First-principles data

Zr2S in Pnnm, no. 58 (at 300 K) was studied in DFT (r2SCAN), where its median free path (heat carriers) equals 61 nm, its median speed (heat carriers) equals 3.0 km/s and its median lifetime (heat carriers) equals 20 ps. Within DFT (r2SCAN), Ru2Ba5O9Br2 in P63/mmc, no. 194 (at 600 K) is found to have a median free path (heat carriers) of 5.8 nm, a median speed (heat carriers) of 2.0 km/s and a median lifetime (heat carriers) of 3.2 ps. Be2SeS in I-42d, no. 122 (at 300 K) was studied in DFT (r2SCAN), where its median free path (heat carriers) equals 310 nm, its median speed (heat carriers) equals 3.8 km/s and its median lifetime (heat carriers) equals 82 ps. Within DFT (r2SCAN), Nb3B2 in P4/mbm, no. 127 (at 600 K) is found to have a median free path (heat carriers) of 110 nm, a median speed (heat carriers) of 3.4 km/s and a median lifetime (heat carriers) of 33 ps. AlRhZrMg in F-43m, no. 216 (at 300 K) was studied in DFT (r2SCAN), where its median free path (heat carriers) equals 31 nm, its median speed (heat carriers) equals 2.9 km/s and its median lifetime (heat carriers) equals 10 ps. CuSmCaO3Cl in P4/nmm, no. 129 (at 300 K) was studied in DFT (r2SCAN), where its median free path (heat carriers) equals 4.1 nm, its median speed (heat carriers) equals 2.7 km/s and its median lifetime (heat carriers) equals 2.1 ps. Within r2SCAN+U, Co2BaSi2O7 in C2/c, no. 15 (at 300 K) is found to have a median free path (heat carriers) of 30 nm, a median speed (heat carriers) of 2.6 km/s and a median lifetime (heat carriers) of 10 ps. Within r2SCAN+rVV10, HgMgSe2 in P-4m2, no. 115 (at 300 K) is found to have a median free path (heat carriers) of 6.8 nm, a median speed (heat carriers) of 1.9 km/s and a median lifetime (heat carriers) of 3.3 ps. Within DFT (r2SCAN), Y13La3O24 in C2, no. 5 (at 600 K) is found to have a median free path (heat carriers) of 49 nm, a median speed (heat carriers) of 3.2 km/s and a median lifetime (heat carriers) of 13 ps. MoCu2Se4 in P-42m, no. 111 (at 600 K) was studied in r2SCAN+rVV10, where its median free path (heat carriers) equals 22 nm, its median speed (heat carriers) equals 1.8 km/s and its median lifetime (heat carriers) equals 9.5 ps. Within DFT (r2SCAN), Mo2Ba3O9 in R-3c, no. 167 (at 300 K) is found to have a median free path (heat carriers) of 6.1 nm, a median speed (heat carriers) of 2.3 km/s and a median lifetime (heat carriers) of 2.8 ps. Within DFT (r2SCAN), Ta2O5 in Cmcm, no. 63 (at 300 K) is found to have a median free path (heat carriers) of 36 nm, a median speed (heat carriers) of 2.6 km/s and a median lifetime (heat carriers) of 12 ps. Within r2SCAN+U, Ni9O10 in P-1 (at 600 K) is found to have a median free path (heat carriers) of 24 nm, a median speed (heat carriers) of 3.6 km/s and a median lifetime (heat carriers) of 5.7 ps. CuMn4AlSe8 in F-43m (at 300 K) was studied in DFT (r2SCAN), where its median free path (heat carriers) equals 77 nm, its median speed (heat carriers) equals 2.2 km/s and its median lifetime (heat carriers) equals 23 ps. TiOCl in Pmmn, no. 59 (at 600 K) was studied in r2SCAN+U+rVV10, where its median free path (heat carriers) equals 9.2 nm, its median speed (heat carriers) equals 3.5 km/s and its median lifetime (heat carriers) equals 2.8 ps. Within DFT (r2SCAN), RhAs2 in P21/c, no. 14 (at 600 K) is found to have a median free path (heat carriers) of 39 nm, a median speed (heat carriers) of 2.9 km/s and a median lifetime (heat carriers) of 13 ps. Within r2SCAN+U, Mn2BiO5 in Pbam, no. 55 (at 600 K) is found to have a median free path (heat carriers) of 18 nm, a median speed (heat carriers) of 2.5 km/s and a median lifetime (heat carriers) of 7.5 ps. WTe2 in Pmn21 (at 300 K) was studied in r2SCAN+rVV10, where its median free path (heat carriers) equals 69 nm, its median speed (heat carriers) equals 2.0 km/s and its median lifetime (heat carriers) equals 26 ps. low clinoenstatite MgSiO3 (at 300 K) was studied in DFT (r2SCAN), where its median free path (heat carriers) equals 38 nm, its median speed (heat carriers) equals 4.6 km/s and its median lifetime (heat carriers) equals 7.9 ps. TiAl2Br8 in Pnnm, no. 58 (at 300 K) was studied in r2SCAN+U+rVV10, where its median free path (heat carriers) equals 8.5 nm, its median speed (heat carriers) equals 1.3 km/s and its median lifetime (heat carriers) equals 5.5 ps. RbLaF4 in Pnma (at 300 K) was studied in DFT (r2SCAN), where its median free path (heat carriers) equals 15 nm, its median speed (heat carriers) equals 2.1 km/s and its median lifetime (heat carriers) equals 6.4 ps. Within DFT (r2SCAN), Al5W in P6322, no. 182 (at 600 K) is found to have a median free path (heat carriers) of 17 nm, a median speed (heat carriers) of 3.7 km/s and a median lifetime (heat carriers) of 4.5 ps. scheelite-type YAsO4 (at 300 K) was studied in DFT (r2SCAN), where its median free path (heat carriers) equals 29 nm, its median speed (heat carriers) equals 3.4 km/s and its median lifetime (heat carriers) equals 7.5 ps. Within r2SCAN+U, V2Co2BaO8 in I41/acd, no. 142 (at 600 K) is found to have a median free path (heat carriers) of 9.5 nm, a median speed (heat carriers) of 2.5 km/s and a median lifetime (heat carriers) of 3.8 ps. Within DFT (r2SCAN), BiCaO3 in R3, no. 146 (at 300 K) is found to have a median free path (heat carriers) of 51 nm, a median speed (heat carriers) of 2.4 km/s and a median lifetime (heat carriers) of 18 ps. Within DFT (r2SCAN), ZnP2 in Pna21, no. 33 (at 300 K) is found to have a median free path (heat carriers) of 440 nm, a median speed (heat carriers) of 3.2 km/s and a median lifetime (heat carriers) of 100 ps. Within DFT (r2SCAN), A15 SnMo3 in Pm-3n, no. 223 (at 300 K) is found to have a median free path (heat carriers) of 42 nm, a median speed (heat carriers) of 2.7 km/s and a median lifetime (heat carriers) of 14 ps. LiHoO2 in P21/c (at 600 K) was studied in DFT (r2SCAN), where its median free path (heat carriers) equals 19 nm, its median speed (heat carriers) equals 2.7 km/s and its median lifetime (heat carriers) equals 6.4 ps. Within DFT (r2SCAN), half-Heusler RuVSb (at 600 K) is found to have a median free path (heat carriers) of 27 nm, a median speed (heat carriers) of 2.5 km/s and a median lifetime (heat carriers) of 9.0 ps. Within r2SCAN+U, VNiMg14O16 in P4/mmm, no. 123 (at 600 K) is found to have a median free path (heat carriers) of 78 nm, a median speed (heat carriers) of 5.9 km/s and a median lifetime (heat carriers) of 14 ps. CmHBr2 in P63/mmc, no. 194 (at 600 K) was studied in r2SCAN+rVV10, where its median free path (heat carriers) equals 18 nm, its median speed (heat carriers) equals 2.0 km/s and its median lifetime (heat carriers) equals 8.2 ps. Within DFT (r2SCAN), YSi3N5 in P212121 (at 300 K) is found to have a median free path (heat carriers) of 43 nm, a median speed (heat carriers) of 3.9 km/s and a median lifetime (heat carriers) of 11 ps.